Computed values

* Sr3Be2O5 in P21/c, holes: r²SCAN+SOC thermoelectric power at 600 K and a carrier density of 1e+18 cm⁻³ 780 μV K⁻¹, thermoelectric power at 600 K and a carrier density of 1e+19 cm⁻³ 582 μV K⁻¹, thermoelectric power at 600 K and a carrier density of 1e+20 cm⁻³ 384 μV K⁻¹, thermoelectric power at 600 K and a carrier density of 1e+21 cm⁻³ 195 μV K⁻¹
* Zn2In2S5 in R3m, holes: r²SCAN+SOC (remark: The undoped crystal's own electrons and holes change the coefficient by 10 μV/K or more up to 10¹⁹ per cm³ at 600 K and up to 10¹⁹ at 900 K, and the second set's often at heavier doping and lower temperature too. Those values, of which some even have their sign reversed, hang on the gap, and on giving electrons and holes the same relaxation time. r2SCAN usually makes a gap too narrow. HSE06 gives these bands a gap of 0.85 eV) thermoelectric power at 600 K and a carrier density of 1e+18 cm⁻³ 9 μV K⁻¹, thermoelectric power at 600 K and a carrier density of 1e+19 cm⁻³ 387 μV K⁻¹, thermoelectric power at 600 K and a carrier density of 1e+20 cm⁻³ 216 μV K⁻¹, thermoelectric power at 600 K and a carrier density of 1e+21 cm⁻³ 37 μV K⁻¹
* GeSi2O6 in C2/c, valence-band holes: HSE06+SOC thermoelectric power at 600 K and a carrier density of 1e+18 cm⁻³ 750 μV K⁻¹, thermoelectric power at 600 K and a carrier density of 1e+19 cm⁻³ 552 μV K⁻¹, thermoelectric power at 600 K and a carrier density of 1e+20 cm⁻³ 356 μV K⁻¹, thermoelectric power at 600 K and a carrier density of 1e+21 cm⁻³ 175 μV K⁻¹
* AgScCr2O8·2H2O in P-1, electrons: r²SCAN+SOC thermoelectric power at 600 K and a carrier density of 1e+18 cm⁻³ -797 μV K⁻¹, thermoelectric power at 600 K and a carrier density of 1e+19 cm⁻³ -599 μV K⁻¹, thermoelectric power at 600 K and a carrier density of 1e+20 cm⁻³ -400 μV K⁻¹, thermoelectric power at 600 K and a carrier density of 1e+21 cm⁻³ -204 μV K⁻¹
* InHgAsSe in R3m, valence-band holes: r²SCAN+SOC (remark: The undoped crystal's own electrons and holes change the coefficient by 10 μV/K or more up to 10¹⁹ per cm³ at 300 K, up to 10¹⁹ at 600 K and up to 10²⁰ at 900 K, and the second set's often at heavier doping and lower temperature too. Those values, of which some even have their sign reversed, hang on the gap, and on giving electrons and holes the same relaxation time. r2SCAN can close a real gap) thermoelectric power at 600 K and a carrier density of 1e+18 cm⁻³ -50 μV K⁻¹, thermoelectric power at 600 K and a carrier density of 1e+19 cm⁻³ 75 μV K⁻¹, thermoelectric power at 600 K and a carrier density of 1e+20 cm⁻³ 178 μV K⁻¹, thermoelectric power at 600 K and a carrier density of 1e+21 cm⁻³ 79 μV K⁻¹
* MgC2 in P42/mnm, negative charge carriers (e⁻): r²SCAN+SOC thermoelectric power at 600 K and a carrier density of 1e+18 cm⁻³ -497 μV K⁻¹, thermoelectric power at 600 K and a carrier density of 1e+19 cm⁻³ -301 μV K⁻¹, thermoelectric power at 600 K and a carrier density of 1e+20 cm⁻³ -126 μV K⁻¹
* tetragonal NbYO4, valence-band holes: HSE06+SOC thermoelectric power at 600 K and a carrier density of 1e+18 cm⁻³ 807 μV K⁻¹, thermoelectric power at 600 K and a carrier density of 1e+19 cm⁻³ 608 μV K⁻¹, thermoelectric power at 600 K and a carrier density of 1e+20 cm⁻³ 410 μV K⁻¹, thermoelectric power at 600 K and a carrier density of 1e+21 cm⁻³ 215 μV K⁻¹
* Ca8SrSb6 in R-3, negative charge carriers (e⁻): r²SCAN+SOC thermoelectric power at 600 K and a carrier density of 1e+18 cm⁻³ -665 μV K⁻¹, thermoelectric power at 600 K and a carrier density of 1e+19 cm⁻³ -467 μV K⁻¹, thermoelectric power at 600 K and a carrier density of 1e+20 cm⁻³ -273 μV K⁻¹, thermoelectric power at 600 K and a carrier density of 1e+21 cm⁻³ -97 μV K⁻¹